Calculated properties

## trigonal Sn6Ba2Li (P-3m1)
derived from Eliashberg theory (on r2SCAN's linear response, with PBEsol's spin-orbit correction) results
thermodynamic critical field at 0 K: 32 mT

## monoclinic CrNb2CN2 (Pm)
r²SCAN results
calculated band gap: 0.00 eV

## hexagonal ZnPtSr (P-6m2)
r²SCAN results
formation energy: -0.77 eV/atom

## hexagonal Pd2Si(10-10) grown on hexagonal SrCuAs(10-10)
r2SCAN+rVV10 results
remark: this method failed a lab check: work of separation
work of separation: 1.87 J/m²

## Lu0.75Y0.25NiO3 (P2_1/c), random substitutional alloy
r2SCAN+U results
mean sizes of spin moments in atomic spheres (Ni): 1.06 μB

## orthorhombic AlSbO3 (P2_12_12_1)
r2SCAN+rVV10 results
quadrupole coupling size (Sb): 570 MHz
highest NQR line (Sb): 162 MHz

## α-PbO2-type GeO2 (Pbcn)
r²SCAN results
bulk over shear modulus: 1.77
longitudinal sound speed: 8.52 km/s
transverse sound speed: 4.84 km/s
mean sound speed: 5.38 km/s
Debye temperature: 766 K
minimum lattice thermal conductivity: 2.3 W/(m K)
measured: GeO2 (amorphous): longitudinal speed of sound = 3.61 km/s (290 K); GeO2 (rutile, P42/mnm): transverse speed of sound = 4.9 km/s (298 K), Debye temperature = 773.3 K (293 K, from elastic constants, Hill average of single-crystal elastic constants, ultrasonic pulse)

## orthorhombic Mg6Ba (Pnma)
r²SCAN results
field gradient Vzz (Ba): 3.04 ×10²¹ V/m²
field gradient's asymmetry (Ba): 0.96
quadrupole coupling size (Ba): 17.4 MHz
highest NQR line (Ba): 9.92 MHz

## amorphous SiO2/HfO2 with an oxide layer of 50% Ga and 50% La
r²SCAN results
remark: a learned potential made the glass
threshold shift: -0.372 V
added thickness: 2.51 Å
energy per cation from its crystalline oxide: -0.188 eV

## cubic InRhHo4 (F-43m)
r²SCAN results
states at the Fermi level per eV per atom of its element (Ho 5d): 0.51
states at the Fermi level per eV per atom of its element (Rh 4d): 0.13
states at the Fermi level per eV per atom of its element (In 5s): 0.008
states at the Fermi level per eV per atom of its element (In 5p): 0.24

## orthorhombic TaYO4 (Cmc2_1), uniaxial [001] strain of -1.5%
HSE results
calculated band gap: 5.09 eV
measured: unstrained TaYO4 (phase not stated): optical gap = 5.2 eV (luminescence excitation spectrum)

## tetragonal ZnHg2Pb2S5 (I-4m2)
MACE-MPA-0 (machine-learned potential) results
remark: without LO-TO splitting
highest zone-center phonon frequency: 250 cm-1